First-principles data

Calculations on MgAl2Se4 (P-3m1, No. 164) with HSEsol yield a formation energy of -1.10 eV/atom.
With WC, we obtain for rock-salt ZnSe (remark: doubtful) a density of states within about 0.2 eV of the Fermi level of 0.292 states/eV per atom.
Calculations on a sheet of Bi2Sb2Se3Te3 (C2/m) (1 layer) with PBEsol+D3 (remark: doubtful: it includes the strain energy of another functional's geometry) yield a cleavage energy of 0.55 J/m2.
With PET-OMAD-S (machine-learned potential), we obtain for CaMg7Ge4 (P-43m, No. 215) a bulk modulus of 46 GPa.
Calculations on wurtzite ZnS (P63mc) (-3% biaxial strain in the (0001) plane) with PBEsol on HSE06 bands with spin–orbit coupling yield an electron mobility at 300 K (mean over directions) of 498.1 cm²/(V s), an electron mobility at 300 K (in the strained plane, on average) of 456.8 cm²/(V s), an electron mobility at 300 K (normal to the strained plane) of 580.7 cm²/(V s), a hole mobility at 300 K (mean over directions) of 52.84 cm²/(V s), a hole mobility at 300 K (in the strained plane, on average) of 60.89 cm²/(V s) and a hole mobility at 300 K (normal to the strained plane) of 36.74 cm²/(V s). Measurements on unstrained ZnS (phase not stated) find an electron mobility of 0.0165 m²/(V s), or 165 cm²/(V s) (300 K, pure) and a hole mobility of 10 cm²/(V s) (single crystal, 300 K).
With DFT-r2SCAN, we obtain for K2LiBO3 (C2, No. 5) a density of 2.47 g/cm³, an energy above competing phases of 83 meV/atom and a cohesive energy of 4.72 eV/atom. In the lab, it shows a density of 2.42 g/cm³ (single crystal, directly measured density).
With PET-OMAD-S (machine-learned potential), we obtain for NiAs-type TiAs (P63/mmc) a bulk modulus of 117 GPa.
Calculations on GaAl2N3 (P3m1, No. 156) (-2% (0001) biaxial strain) with rSCAN yield an energy relative to the unstrained cell of 14.22 meV/atom and a mean in-plane stress, positive in tension of -10.86 GPa.